- LiMg(NH3)2(BH4)3 in P63/m: DFT-r2SCAN spontaneous polarisation 0.0 μC/cm²
- tetragonal Ag1 Pd5 Pt4 in P4/mmm: r2SCAN + SOC μ₀M_spin 0.19 T
- InB2 in P6/mmm: DFT (LDA) computed VBM–CBM gap 0.00 eV
- monoclinic Cr1 F10 Fr2 H4 in P2$_1$/c: r2SCAN+U net spin moment 0.12 μ_B/atom
- PuMgRuRh in F-43m: DFT-r2SCAN DOS at the Fermi level (SOC included) 1.24 per eV per atom
- Ti4GaSiN2 in P-6m2: PET-OMat-S (machine-learned potential) enthalpy of formation -1.24 eV atom⁻¹
- monoclinic P2 Pd8 Zn1 in C2/m: DFT-r2SCAN real part of the dielectric constant at a wavelength of 633 nm -4.0, Im(ε) at 633 nm 17
- triclinic C$_{20}$H$_{18}$F$_4$N$_2$NiO$_6$ in P$\bar{1}$: r2SCAN+rVV10 and HSE06 high-frequency dielectric constant 2.53, ε$_{ion}$ 0.77, refraction index 1.59, birefringence 0.220, reflectance in the transparent region below the gap 0.052, α$_e$ 40.4 Å³ per formula unit
- Al3BN4 in P-43m, +0.5% biaxial strain in the (110) plane: r2SCAN+D4 minimum optical phonon frequency ω$_{min}$ at the Γ point (imaginary modes negative) 350.7 1/cm, direction-averaged optical dielectric constant 4.490, long-wavelength index of refraction (isotropic average) 2.119
- hexagonal ordered Sn$_{0.5}$Ge$_{0.5}$N in P6$_3$/mmc: PET-OMat-S (machine-learned potential) minimum optical phonon frequency ω$_{min}$ at the Γ point (imaginary modes negative) 33.56 1/cm
- MnCuSb2 in P-3m1: DFT-r2SCAN occupation n_3d per Mn atom 5.6, occupied Mn 3d band center relative to the Fermi level -3.22 eV, occupation n_3d per Cu atom 9.7, occupied Cu 3d band center relative to the Fermi level -3.35 eV, occupation n_5s per Sb atom 1.8, occupied Sb 5s band center relative to the Fermi level -9.56 eV
- orthorhombic Hg2 S3 Zn1 in Cmc2$_1$, sulfur self-interstitial ($\mathrm{S_{i}}$): r2SCAN with HSE06 band edges double donor level (2+/+) above E$_v$ 0.50 eV, double donor level (2+/+) below E$_c$ 0.76 eV, donor level (+/0) above E$_v$ 0.51 eV, donor ionization energy (+/0) 0.75 eV
- cubic ordered Cd$_{0.75}$Zn$_{0.25}$O in P$\bar{4}$3m: HSE06 + SOC ratio of electrical conductivity to relaxation time at 900 K without doping 0.0065 ×10¹⁸ per Ω m s
- MgHgSe2 in Pmn21: r2SCAN+rVV10 shifted to the HSE06 gap index of refraction for a-polarized light (589 nm) 2.73, refractive index along the b axis at 589 nm 2.77, refractive index along the c axis at 589 nm 2.80
- tetragonal Al1 B1 In2 Sb4 in P$\bar{4}$2m: DFT-r2SCAN density of electronic states g(E) within roughly 0.4 eV on either side of the Fermi level 0.068 states/eV per atom, highest Gamma-point phonon wavenumber of the calculated cell 446.7 1/cm
- tetragonal Ag1 Cu8 in I4/mmm, +0.8% biaxial strain in the (001) plane: DFT-r2SCAN (remark: doubtful: the k-mesh, or the interpolation on it, may be too coarse) density of electronic states g(E) within roughly 0.2 eV on either side of the Fermi level 0.286 states/eV per atom
- triclinic C$_{12}$H$_{10}$ClIN$_2$ in P$\bar{1}$: r2SCAN + SOC spin splitting of the valence band 0.00 meV, k-linear spin-splitting coefficient of the valence band 0.00 eV Å, conduction-band spin splitting 0.00 meV, spin-splitting parameter α of the conduction band 0.00 eV Å
- trigonal Cu1 In1 Se2 in P3m1, at 300 K: r2SCAN+rVV10 κ$_L$ along a in a single 100 nm grain 3.0 W/mK, lattice contribution to the thermal conductivity along b within one grain of size 100 nm 3.0 W/mK, κ$_L$ along c in a single 100 nm grain 1.5 W/mK
- Y6GaSe4 in Cmcm: r2SCAN+rVV10 on-site magnetic moment m_Ga -0.03 μ_B
- monoclinic Br5 Nd1 Tb1 in P2$_1$/m: r2SCAN+rVV10 shifted to the HSE06 gap n(589 nm) at 14° from the a axis 1.83, refractive index along the b axis at 589 nm 2.02, refractive index (589 nm, 14° from c) 2.25
- Rb3AcPu2O9 in C2: r2SCAN+U computed E$_g$ (direct) 1.39 eV, computed E$_g$^SOC 1.22 eV
- cubic ordered RhCd$_{0.125}$Zn$_{0.875}$Sb(111) slab in Fm$\bar{3}$m: DFT-r2SCAN (remark: on the Zn side of (111), next to Rh) r2SCAN E$_{act}$ for H$_2$_ads dissociation 0.12 eV, H$_2$ dissociation TS energy (r2SCAN) -0.33 eV
- orthorhombic O3 Rb2 Ti1 in Cmce: DFT-r2SCAN linear pressure coefficient of E$_g$ 33.3 meV/GPa, computed volumetric deformation potential of the energy gap -1.15 eV, computed logarithmic volume derivative of the minimum direct bandgap -0.92 eV, bulk modulus B 34.5 GPa
- monoclinic Ag3 Al1 S3 in P2$_1$/c: DFT-HSE06 computed E$_g$ (direct) 1.80 eV, computed E$_g$^SOC 1.45 eV
- FeGaO4 in I41md, +1.6% biaxial strain in the (001) plane: HSE12s net spin moment 0.00 μ_B/atom
- trigonal Al2 As2 In1 P1 in P3m1: PET-MAD-S 1.6 (machine-learned potential) average κ$_L$ at room temperature 22.15 W/mK, in-plane (⊥ c) lattice thermal conductivity at room temperature 26.20 W/mK, κ$_L$ along the c axis at room temperature 14.04 W/mK, Tr(κ$_L$)/3 at room temperature with zero isotopic mass variance 22.17 W/mK
- orthorhombic Ag5 Sc1 Zn6 in Immm: DFT-r2SCAN Sc 3d projected DOS at the Fermi level (states/eV per Sc atom) 1.13, Ag 4d projected DOS at the Fermi level (states/eV per Ag atom) 0.050, Zn 3d projected DOS at the Fermi level (states/eV per Zn atom) 0.006
- hexagonal In1 N2 S1 Ti4 in P$\bar{6}$m2, +2.4% biaxial strain in the (11-20) plane: r2SCAN+SOC density of electronic states g(E) within roughly 0.2 eV on either side of the Fermi level 0.541 states/eV per atom
- NbFe3 in Fm-3m: DFT-r2SCAN saturation magnetization 1.32 T, spin polarization at E$_F$ 28 %
- Pb(111) on Ti-ended Ti2SnC(0001) (211 MAX structure): r2SCAN+rVV10 interfacial cleavage energy 2.75 J m-2, interfacial work of adhesion (bounded above by 2γ of the metal) 0.93 J m-2, wetting angle θ 0 °, film–substrate separation 2.43 angstrom
- triclinic C$_{20}$H$_{18}$O$_8$ in P$\bar{1}$: r2SCAN+rVV10 shifted to the HSE06 gap computed offset of the absorption onset above the band gap 0.06 eV, direct absorption edge (α = 10 μm⁻¹) 1.38 eV, theoretical maximum power conversion efficiency of a 0.5 μm thick solar cell from direct absorption 31.5 %
- Tl6O2Se in P31m: r2SCAN+rVV10 distance to the convex hull 38 meV/atom, E$_{coh}$ per atom 3.06 eV atom⁻¹, crystal density 9.64 g/cm^3, energy of formation including the spin-orbit interaction -0.484 eV atom⁻¹